{"formula": "InP2S6", "sg": "R3", "xc": "HSE06", "calculated spin-resolved band gap (one channel) [eV]": 3.20}
{"formula": "Fe2NbSe3", "sg": "P21/m", "xc": "HSE06", "calculated spin-resolved band gap (one channel) [eV]": 0.50}